First-principles data

At the r2SCAN+rVV10 level, PbGa7O9F7 (space group P2) shows a magnetic moment of 0.00 μB/formula unit.